Calculated properties

[DFT-PBEsol] AsBi₃Te₃ (P2₁/m), (010) surface, 8.6 Å film (remark: doubtful: the gap is so narrow that the bands may be crossed or inverted): calculated minimum direct energy gap = 0.133 eV
[DFT-r2SCAN] Ti2V3Ni (R-3m): interband ε2 at 3 eV = 17, interband ε2 at 5 eV = 8.9
[DFT-r2SCAN] Ti2CS (R3m): density ρ = 4.660 g/cm³, nearest-neighbor distance averaged over all atoms = 2.236 Å, cell parameter a = 3.178 Å, unit-cell edge length c = 17.08 Å, Ti-site bond length averaged over the 3 nearest neighbours = 2.157 Å [measured: Ti2CS (P63/mmc): density 4.62 g/cm³ (theoretical density from lattice parameters)]
[DFT-r2SCAN] MoPt₄V (P4/mmm): (Vxx − Vyy)/Vzz at the V site = 0.00
[DFT-r2SCAN] CaCu5-type Cu₅Y: linear strain along a (%) per 1% increase in volume = 0.36, percent change in lattice parameter c per 1% change in volume = 0.27
[PET-MAD-S 1.6 (machine-learned potential)] Zr6CuIn (Pm-3): lowest zone-center optical phonon frequency (negative if imaginary) = 91.70 1/cm
[r²SCAN+rVV10] Cs₂GaNaP₂ (Ibam): Cs-site Vzz = -5.44 ×10²¹ V/m², (Vxx − Vyy)/Vzz at the Cs site = 0.26, Cs quadrupolar coupling magnitude = 0.451 MHz, highest nuclear quadrupole resonance frequency of cesium = 0.096 MHz, Na-site Vzz = 1.41 ×10²¹ V/m², (Vxx − Vyy)/Vzz at the Na site = 0.36
[r²SCAN+rVV10] ordered CsI₀.₂₅Br₀.₇₅ (Cmmm): ΔE_hull = 48 meV/atom, E_coh = 3.07 eV atom⁻¹, density ρ = 3.77 g/cm³, ΔEf with SOC = -1.943 eV atom⁻¹
[SG4] AlCl₇Se (P1) (remark: doubtful): electron effective mass m* = 4.77 m_e
[DFT (LDA)] ZrTe (P-6m2) (remark: without LO-TO splitting): highest-frequency Γ mode without LO–TO splitting = 217 1/cm
[DFT-r2SCAN] TlCe2CuS4 (Cmcm): 6s-projected electron count per Tl site in the occupied bands = 1.9, centre of gravity of the occupied Tl 6s states with respect to the top of the valence band = -5.35 eV, 6p-projected electron count per Tl site in the occupied bands = 0.8, 5d-projected electron count per Ce site in the occupied bands = 1.8, 4f-projected electron count per Ce site in the occupied bands = 1.2, centre of gravity of the occupied Ce 4f states with respect to the top of the valence band = -0.28 eV
[DFT-PBEsol] LTO CuLa₂O₄, -1.5% uniaxial strain along [010]: calculated energy gap = 0.00 eV
[DFT-PBEsol] KNbSe₃ (Amm2): mean atomic volume = 26.3 Å3/atom
[r²SCAN+rVV10] CsP₂Se₆Y (P312): mean atomic volume = 34.9 Å3/atom
[r²SCAN+rVV10] BeAl₂O₄ (101) with a HfO₂ (010) (Pbca) overlayer: W_sep = 2.37 J/m2, shortest film–substrate distance = 1.52 Å, interface dipole = 1.09 eV
[r²SCAN+rVV10] InMgZn₂ (P4/mmm), no spin: enthalpy of formation = 0.00 eV atom⁻¹